Simulation summary

Task: estimate the GGA-PBEsol result for tetragonal SrCuSi<sub>3</sub> (I4mm).
Answer: lowest zone-centre optic mode frequency (negative when imaginary) 127.8 cm-1, phonon-limited basal-plane resistivity at 300 K 10.12 μΩ-cm, phonon-induced electrical resistivity in the c direction at 300 K 51.07 μΩ-cm, electron-phonon interaction constant lambda 0.338 and electronic MFP λ<sub>e</sub> (T = 300 K) 14.02 nm

Task: estimate the r2SCAN+D3(BJ) result for triclinic C<sub>9</sub>H<sub>5</sub>F<sub>3</sub>MoO<sub>3</sub> (P1) (at 8 GPa).
Answer: lowest zone-centre optic mode frequency (negative when imaginary) 62.65 cm-1

Q: What does LDA give for rhombohedral Y<sub>3</sub>Ge<sub>2</sub> (R-3m)?
A: The lowest zone-centre optic mode frequency (negative when imaginary) is 73.25 cm-1.

Q: What does PET-OMAD-S (machine-learned potential) give for Mg4Pt3AuGa2 (C2)?
A: The lowest zone-centre optic mode frequency (negative when imaginary) is 48.86 cm-1.

Q: What does PET-MAD-S 1.6 (machine-learned potential) give for LaAlGe2 (P-3m1)?
A: The lowest zone-centre optic mode frequency (negative when imaginary) is 62.03 cm-1.

Task: estimate the PET-OMAD-S (machine-learned potential) result for tetragonal YPt<sub>2</sub>Cu (I4/mmm).
Answer: lowest zone-centre optic mode frequency (negative when imaginary) 95.55 cm-1

Q: What does r2SCAN+D3(BJ) give for trigonal CaBiAsO<sub>6</sub> (P312)?
A: The lowest zone-centre optic mode frequency (negative when imaginary) is 104.1 cm-1, the mean electronic dielectric constant ε<sub>∞</sub> is 3.955, the directionally averaged long-wavelength refractive index is 1.989 and the birefringence (n<sub>e</sub> − n<sub>o</sub>) is -0.315.

Task: estimate the GGA-PBEsol result for orthorhombic Zr<sub>2</sub>TaN<sub>3</sub> (Immm) (on the lattice of Zr2VN3).
Answer: lowest zone-centre optic mode frequency (negative when imaginary) 113.4 cm-1

Task: estimate the r²SCAN result for tetragonal Mo<sub>2</sub>IrSi<sub>3</sub> (P4/mmm) (+2% biaxial strain in the (110) plane).
Answer: lowest zone-centre optic mode frequency (negative when imaginary) 41.03 cm-1

Q: What does SevenNet-0 (machine-learned potential) give for rhombohedral GdZnAsO (R-3m)?
A: The lowest zone-centre optic mode frequency (negative when imaginary) is 54.74 cm-1.

Q: What does GGA-PBEsol give for tetragonal ScGa<sub>2</sub>AlN<sub>4</sub> (I-4)?
A: The lowest zone-centre optic mode frequency (negative when imaginary) is 201.3 cm-1, the mean electronic dielectric constant ε<sub>∞</sub> is 5.984, the directionally averaged long-wavelength refractive index is 2.446 and the birefringence (n<sub>e</sub> − n<sub>o</sub>) is 0.012.

Q: What does GGA-PBEsol give for hexagonal perovskite Ba<sub>5</sub>Ta<sub>4</sub>O<sub>15</sub> (+2% biaxial strain in the (0001) plane)?
A: The lowest zone-centre optic mode frequency (negative when imaginary) is 53.70 cm-1, the mean electronic dielectric constant ε<sub>∞</sub> is 4.825, the directionally averaged long-wavelength refractive index is 2.197 and the birefringence (n<sub>e</sub> − n<sub>o</sub>) is -0.135.

Q: What does r²SCAN give for tetragonal MgAg<sub>2</sub>GeSe<sub>4</sub> (I-4) (+0.8% uniaxial strain along [100])?
A: The lowest zone-centre optic mode frequency (negative when imaginary) is 20.38 cm-1.

Q: What does r²SCAN give for rhombohedral Zn<sub>2</sub>ZrTiO<sub>6</sub> (R3)?
A: The lowest zone-centre optic mode frequency (negative when imaginary) is 106.6 cm-1.

Q: What does GGA-PBEsol give for Ru2AgCu3 (Amm2) (at 1.5 GPa)?
A: The lowest zone-centre optic mode frequency (negative when imaginary) is 65.14 cm-1.

Q: What does r²SCAN give for InAl2P3 (Immm) (on the lattice of GaAl2P3)?
A: The lowest zone-centre optic mode frequency (negative when imaginary) is 90.38 cm-1.